Simulation summary

r2SCAN meta-GGA gives a random alloy of Zn0.625Mg0.375Al2O4 (Fd-3m) a mixing enthalpy ΔH_mix of -0.7 meV per atom, a ΔH_mix/[x(1 − x)] of -0.022 eV per shared site, a volumetric mass density of 4.23 g cm⁻³ and a deviation from Vegard's law, (V − V_Vegard)/V_Vegard of 0.0 %.
r²SCAN+rVV10 predicts that a random alloy of As2S1.125Se1.875 (P21/c) has a mixing enthalpy ΔH_mix of 2.9 meV per atom, a ΔH_mix/[x(1 − x)] of 0.021 eV per shared site, a volumetric mass density of 4.39 g cm⁻³ and a deviation from Vegard's law, (V − V_Vegard)/V_Vegard of 0.3 %.
r2SCAN meta-GGA predicts that a random alloy of (Sc0.375Gd0.625)2O3 (Ia-3) has a mixing enthalpy ΔH_mix of 43.3 meV per atom, a ΔH_mix/[x(1 − x)] of 0.462 eV per shared site, a volumetric mass density of 6.49 g cm⁻³ and a deviation from Vegard's law, (V − V_Vegard)/V_Vegard of 0.1 %.
r2SCAN meta-GGA gives a random alloy of Gd3Nb0.2Sb0.8O7 (Cmcm) a mixing enthalpy ΔH_mix of -0.1 meV per atom, a ΔH_mix/[x(1 − x)] of -0.004 eV per shared site, a net spin magnetic moment per atom of 0.00 μB per atom, a volumetric mass density of 7.71 g cm⁻³ and a deviation from Vegard's law, (V − V_Vegard)/V_Vegard of 0.0 %.
r²SCAN+rVV10 gives a random alloy of Ti0.733Zr0.267S3 (P21/m) a mixing enthalpy ΔH_mix of 7.8 meV per atom, a ΔH_mix/[x(1 − x)] of 0.160 eV per shared site, a volumetric mass density of 3.36 g cm⁻³ and a deviation from Vegard's law, (V − V_Vegard)/V_Vegard of 0.3 %.
r2SCAN meta-GGA gives a random alloy of Co21Ge0.5W1.5B6 (Fm-3m) a mixing enthalpy ΔH_mix of -1.7 meV per atom, a ΔH_mix/[x(1 − x)] of -0.128 eV per shared site, a net spin magnetic moment per atom of 0.85 μB per atom, a volumetric mass density of 9.53 g cm⁻³ and a deviation from Vegard's law, (V − V_Vegard)/V_Vegard of 0.1 %.
r2SCAN meta-GGA predicts that a random alloy of Nb2.25Hf0.75Si2 (P4/mbm) has a mixing enthalpy ΔH_mix of -22.7 meV per atom, a ΔH_mix/[x(1 − x)] of -0.201 eV per shared site, a volumetric mass density of 8.12 g cm⁻³ and a deviation from Vegard's law, (V − V_Vegard)/V_Vegard of -0.3 %.
r2SCAN meta-GGA predicts that a random alloy of Ba0.25Ca0.75WO4 (I41/a) has a mixing enthalpy ΔH_mix of 20.5 meV per atom, a ΔH_mix/[x(1 − x)] of 0.655 eV per shared site, a volumetric mass density of 6.20 g cm⁻³ and a deviation from Vegard's law, (V − V_Vegard)/V_Vegard of 0.3 %.
r2SCAN meta-GGA predicts that a random alloy of Ge0.881Si0.119O2 (P42/mnm) has a mixing enthalpy ΔH_mix of 9.0 meV per atom, a ΔH_mix/[x(1 − x)] of 0.258 eV per shared site, a volumetric mass density of 6.03 g cm⁻³ and a deviation from Vegard's law, (V − V_Vegard)/V_Vegard of 0.0 %.
r2SCAN meta-GGA gives a random alloy of Al0.867Ru0.133As (F-43m) a mixing enthalpy ΔH_mix of 84.2 meV per atom, a ΔH_mix/[x(1 − x)] of 1.458 eV per shared site, a volumetric mass density of 4.10 g cm⁻³ and a deviation from Vegard's law, (V − V_Vegard)/V_Vegard of 0.7 %.
r2SCAN meta-GGA predicts that a random alloy of Zr0.625Nb0.375O2 (P21/c) has a mixing enthalpy ΔH_mix of 21.9 meV per atom, a ΔH_mix/[x(1 − x)] of 0.281 eV per shared site, a volumetric mass density of 5.95 g cm⁻³ and a deviation from Vegard's law, (V − V_Vegard)/V_Vegard of 0.6 %.
r²SCAN+rVV10 gives a random alloy of Mo0.85Pt0.15S2 (R3m) a mixing enthalpy ΔH_mix of 34.9 meV per atom, a ΔH_mix/[x(1 − x)] of 0.821 eV per shared site, a net spin magnetic moment per atom of 0.03 μB per atom, a volumetric mass density of 5.22 g cm⁻³ and a deviation from Vegard's law, (V − V_Vegard)/V_Vegard of 2.8 %.